formula & theory & result \\
\hline
calcium telluride (100) [Fm-3m] covered by silica(001) [P4$_{1}$2$_{1}$2] & r2SCAN+rVV10 & minimum atom–atom distance between film and substrate 2.22 Å \\
potassium oxide (111) [Fm-3m] covered by NdZn(111) [Pm-3m] & r2SCAN+rVV10 & minimum atom–atom distance between film and substrate 2.14 Å; interface dipole 2.06 eV \\
neodymium nitride (100) [Fm-3m] covered by Zr$_{3}$AlN(021) [Cmcm] & r2SCAN+rVV10 & minimum atom–atom distance between film and substrate 1.95 Å; interface dipole 1.44 eV \\
lanthanum aluminate (110) [Pm-3m] covered by LaRh(010) [Cmcm] & r2SCAN+rVV10 & minimum atom–atom distance between film and substrate 2.38 Å; interface dipole -0.556 eV \\
La$_{3}$TaO$_{7}$(110) [Cmcm] covered by cobalt(110) [Fm-3m] & r2SCAN+rVV10 & minimum atom–atom distance between film and substrate 1.89 Å; interface dipole 3.33 eV \\
neodymium nitride (100) [Fm-3m] covered by titanium digermanide (010) [Fddd] & r2SCAN+rVV10 & minimum atom–atom distance between film and substrate 1.89 Å; interface dipole 2.03 eV \\
V$_{2}$MoO$_{8}$(010) [Cmm2] covered by LiAlSi(110) [F-43m] & r2SCAN+rVV10 & minimum atom–atom distance between film and substrate 1.74 Å \\
neodymium(III) sulfide (100) [Pnma] covered by copper niobium selenide (100) [P-43m] & r2SCAN+rVV10 & minimum atom–atom distance between film and substrate 2.27 Å \\
MgPSe$_{3}$(0001) [R-3] covered by silver(111) [Fm-3m] & r2SCAN+rVV10 & minimum atom–atom distance between film and substrate 2.85 Å; interface dipole 0.440 eV \\
boron nitride (110) [F-43m] covered by hafnium(10-10) [P6$_{3}$/mmc] & r2SCAN+rVV10 & minimum atom–atom distance between film and substrate 2.10 Å; interface dipole -1.10 eV \\
Ga$_{2}$AsP(001) [P-4m2] [zincblende (100)] covered by boron nitride (100) [F-43m] & r2SCAN+rVV10 & minimum atom–atom distance between film and substrate 1.75 Å \\
silicon(100) [Fd-3m] covered by chrome carbide (001) [Pnma] & r2SCAN+rVV10 & minimum atom–atom distance between film and substrate 1.93 Å; interface dipole 0.152 eV \\
Ba$_{2}$ZrO$_{4}$(001) [I4/mmm] covered by SiC$_{2}$N$_{4}$(100) [Pn-3m] & r2SCAN+rVV10 & minimum atom–atom distance between film and substrate 1.58 Å \\
arsenic triselenide (010) [P2$_{1}$/c] covered by tantalum diboride (10-11) [P6/mmm] & r2SCAN+rVV10 & minimum atom–atom distance between film and substrate 2.01 Å; interface dipole -0.0440 eV \\
F-43m NiMnSb(111) on R3m InSe(0001) & r2SCAN+rVV10 & minimum atom–atom distance between film and substrate 2.37 Å; interface dipole -1.07 eV \\
P63/mmc Ti2AlC(0001) on Pnma Ca2Sn(100) & r2SCAN+rVV10 & minimum atom–atom distance between film and substrate 2.85 Å; interface dipole 2.80 eV \\
SrMg$_{2}$N$_{2}$(0001) [P-3m1] covered by vanadium diboride (10-11) [P6/mmm] & r2SCAN+rVV10 & minimum atom–atom distance between film and substrate 2.35 Å; interface dipole 1.49 eV \\
cesium lead bromide (110) [Pm-3m] covered by gold(111) [Fm-3m], coincidence cell 3 & r2SCAN+rVV10 & minimum atom–atom distance between film and substrate 2.65 Å; interface dipole 0.286 eV \\
Pm-3n Nb3Au(100) on I41md NbAs(001) & r2SCAN+rVV10 & minimum atom–atom distance between film and substrate 2.57 Å \\
Im-3m Cr(111) on P63/mmc MoS2(0001) & r2SCAN+rVV10 & minimum atom–atom distance between film and substrate 2.23 Å; interface dipole -1.23 eV \\
gadolinium orthogallate (110) [Pnma] covered by silica(10-10) [P3$_{2}$21] & r2SCAN+rVV10 & minimum atom–atom distance between film and substrate 1.66 Å \\
boron arsenide (110) [F-43m] covered by dinickel silicide (100) [Pnma] & r2SCAN+rVV10 & minimum atom–atom distance between film and substrate 1.88 Å; interface dipole -0.539 eV \\
aluminum nitride (10-10) [P6$_{3}$mc] covered by tantalum(110) [Im-3m] & r2SCAN+rVV10 & minimum atom–atom distance between film and substrate 2.17 Å; interface dipole 1.18 eV \\
C2/m TaAs2(100) on P-3m1 La2O2S(0001) & r2SCAN+rVV10 & minimum atom–atom distance between film and substrate 1.92 Å; interface dipole 2.02 eV \\